Calculated properties

crystal; symmetry; case; functional; remark; result
Hf5Ge2Si2; Cmce; -; r2SCAN meta-GGA; -; V/N 18 Å³/atom
triclinic Ba5 Fe12 N24 Sr12 Zn1; P1, triclinic; -; r2SCAN meta-GGA; -; "ρ 4.66 g/cm3; signed distance to the hull of all other phases (positive above) 53 meV/atom; E_coh per atom 4.40 eV/atom"
hexagonal Al3 Fe1 In2 Y3; P-62m, hexagonal; -; r2SCAN meta-GGA; -; "absolute value of the nuclear quadrupole coupling constant of indium 247 MHz; In NQR frequency ν_NQR (highest line) 41.1 MHz; Vzz(Al) -1.56 ×10²¹ V/m²; EFG asymmetry parameter η at the Al site 0.16; absolute value of the nuclear quadrupole coupling constant of aluminum 5.54 MHz; Al NQR frequency ν_NQR (highest line) 1.65 MHz"
sulvanite-type Cu3VTe4; -; vanadium interstitial; r2SCAN+rVV10 with HSE06 band edges; further charges may be stable; N_unpaired (q = +2) 3
orthorhombic Ba2 Co1 Cu2 O7 Y1; Pmmm, orthorhombic; -; r2SCAN+U; -; "absolute value of the nuclear quadrupole coupling constant of cobalt 120 MHz; Co NQR frequency ν_NQR (highest line) 24.7 MHz"
orthorhombic C1 N4 Si2; Aea2, orthorhombic; Ru dopant on a C site; HSE06 hybrid DFT; -; "(2-/3-) CTL above the VBM 5.21 eV; (2-/3-) CTL below the CBM 0.58 eV; (3-/4-) CTL above the VBM 5.34 eV; (3-/4-) CTL below the CBM 0.45 eV"
K2ZrNb6Cl18; R-3; -; HSE06 hybrid DFT; -; "maximum absolute local magnetic moment on Zr (atomic-sphere integration) 0.56 Bohr magnetons; maximum absolute local magnetic moment on Nb (atomic-sphere integration) 0.14 Bohr magnetons"
monoclinic Ru1 Si2 Y1; P21/m, monoclinic; -; r2SCAN meta-GGA; -; "rigidity modulus 65.1 GPa; modulus of elasticity 169 GPa; Poisson's ratio (μ) 0.30; ρ 5.79 g/cm3; bulk modulus B 139 GPa; universal anisotropy index A^U 0.78"
CaIn2Sb; I-4m2; -; r2SCAN+rVV10; -; "absolute value of the nuclear quadrupole coupling constant of antimony 48.1 MHz; Sb NQR frequency ν_NQR (highest line) 14.4 MHz"
hexagonal Au2 Hf1 Zn1; P63/mmc, hexagonal; -; r2SCAN meta-GGA; -; product of resistivity and electron mean free path along the least favourable axis 20.5 ×10⁻¹⁶ Ω m²
AgAl5Se8; P-42m; at 600 K; r2SCAN+rVV10; -; "ω at 50% κph accumulation (100 nm grains) 63 cm-1; ω at 90% κph accumulation (100 nm grains) 163 cm-1"
orthorhombic Pd2 Sb1 Sr1; Pnma, orthorhombic; -; r2SCAN meta-GGA; -; absorptive part ε2 of the interband dielectric function averaged from 800 to 2500 nm 15